DFT results

| Crystal | Symmetry | Functional | Remark | Onset of direct absorption at 1 per μm [eV] | Calculated onset above band gap [eV] | Onset of direct absorption at 10 per μm [eV] | Direct absorption at 589 nm [per μm] | Efficiency of an ideal solar cell 0.5 μm thick by direct absorption [%] |
|---|---|---|---|---|---|---|---|---|
| La₂MnO₆Zn | C2/m, #12 | r2SCAN+U shifted to the HSE06 gap | - | 3.61 | 0.16 | 3.84 | 0.00 | 0.8 |
| AgBr₆Ca₂Tl | R3, #146 | r2SCAN+rVV10 shifted to the HSE06 gap | - | 4.47 | 0.08 | 4.88 | 0.00 | 0.0 |
| C₂₁H₁₅FO | C2, #5 | r2SCAN+rVV10 shifted to the HSE06 gap | - | 3.15 | 0.03 | 3.20 | 0.00 | 2.3 |
| Li₃Mg₂PaSe₆ | C2/m, #12 | r2SCAN shifted to the HSE06 gap | - | 2.97 | 0.25 | 3.18 | 0.00 | 4.7 |
| AcNO₄ | Pmmn, #59 | r2SCAN shifted to the HSE06 gap | - | 4.23 | 0.22 | 4.49 | 0.00 | 0.0 |
| CeKS₄Si | P2₁/m, #11 | r2SCAN+rVV10 shifted to the HSE06 gap | - | 3.29 | 0.00 | 5.64 | 0.00 | 1.5 |
| KYGeCl6 | P-31c | r2SCAN+rVV10 shifted to the HSE06 gap | - | 5.17 | 0.02 | 5.17 | 0.00 | 0.0 |
| CsK2CoH6 | R-3 | r2SCAN shifted to the HSE06 gap | - | 4.52 | 0.25 | 5.93 | 0.00 | 0.0 |
| H₄K₂O₆Te | C2/c, #15 | r2SCAN+rVV10 shifted to the HSE06 gap | - | 5.24 | 0.37 | 6.23 | 0.00 | 0.0 |
| molybdenum(III) fluoride | R3̄c, #167 | r2SCAN+U shifted to the HSE06 gap | - | 4.23 | 0.21 | 4.87 | 0.00 | 0.0 |
| PbCo3(CO3)4 | R32 | r2SCAN+U shifted to the HSE06 gap | - | 4.53 | 0.09 | 5.73 | 0.00 | 0.0 |
| C₇H₉Cl₄Hg₂NO | P1̄, #2 | r2SCAN+rVV10 shifted to the HSE06 gap | - | 4.26 | 0.13 | 4.84 | 0.00 | 0.0 |
| CsI₆MnPu | P312, #149 | r2SCAN+U+rVV10 shifted to the HSE06 gap | - | 3.67 | 0.78 | 5.02 | 0.00 | 0.8 |
| BBaFO₃Zn | P6̄, #174 | r2SCAN shifted to the HSE06 gap | - | 6.14 | 0.67 | 7.93 | 0.00 | 0.0 |
| C₂₄H₂₂CuN₄O₄ | P1̄, #2 | r2SCAN+rVV10 shifted to the HSE06 gap | - | 4.51 | 1.40 | 4.90 | 0.00 | 0.5 |
| C10H12MnN6O2Se2 | P21/c | r2SCAN+rVV10 shifted to the HSE06 gap | - | 4.24 | 0.91 | 4.39 | 0.00 | 0.6 |
| C16H14Cu2I2S2 | P-1 | r2SCAN+rVV10 shifted to the HSE06 gap | - | 3.77 | 0.07 | 4.05 | 0.00 | 0.3 |
| orthorhombic CsPbCl3 | Pnma | r2SCAN+rVV10 shifted to the HSE06 gap | - | 3.21 | 0.08 | 3.92 | 0.00 | 2.7 |
| bismuth oxide fluoride | P2₁/c, #14 | r2SCAN shifted to the HSE06 gap | - | 4.56 | 0.15 | 4.80 | 0.00 | 0.0 |
| KFeAsF6 | C2 | r2SCAN+U shifted to the HSE06 gap | - | 5.52 | 1.40 | 5.98 | 0.00 | 0.0 |
| C19H16N2O | P-1 | r2SCAN+rVV10 shifted to the HSE06 gap | - | 3.63 | 0.03 | 3.64 | 0.00 | 0.8 |
| ClN₃Pb | P2₁/m, #11 | r2SCAN shifted to the HSE06 gap | - | 3.84 | 0.02 | 3.87 | 0.00 | 0.2 |
| GdMgRbSe₃ | Cmcm, #63 | r2SCAN+rVV10 shifted to the HSE06 gap | - | 3.49 | 0.21 | 3.62 | 0.00 | 1.3 |
| calcium zinc oxysulfide | Cmc2₁, #36 | r2SCAN shifted to the HSE06 gap | - | 4.02 | 0.08 | 5.00 | 0.00 | 0.0 |
| CrO₈P₂Y | P3̄m1, #164 | r2SCAN+U shifted to the HSE06 gap | - | 5.57 | 0.38 | 5.91 | 0.00 | 0.0 |
| F₅FrNiPd | Imma, #74 | r2SCAN+U shifted to the HSE06 gap | - | 4.11 | 0.97 | 5.38 | 0.00 | 1.1 |
| Cl₄La₃O₄Sb | Pmm2, #25 | r2SCAN shifted to the HSE06 gap | - | 4.94 | 0.24 | 5.35 | 0.00 | 0.0 |
| CaCl₆Pa | R3̄, #148 | r2SCAN+rVV10 shifted to the HSE06 gap | - | 4.74 | 1.39 | 6.49 | 0.00 | 0.3 |
| AlInO₆Zn₃ | R3m, #160 | r2SCAN shifted to the HSE06 gap | - | 3.15 | 0.04 | 4.69 | 0.00 | 2.9 |
| FrTaCl6 | C2/c | r2SCAN+rVV10 shifted to the HSE06 gap | - | 4.16 | 0.12 | 4.25 | 0.00 | 0.0 |
| CO₇SiY₂ | P1̄, #2 | r2SCAN shifted to the HSE06 gap | - | 7.05 | 0.17 | 7.67 | 0.00 | 0.0 |
| O₆PrScTe | P3̄1c, #163 | r2SCAN shifted to the HSE06 gap | 4f levels left out | 5.62 | 0.36 | 5.90 | 0.00 | 0.0 |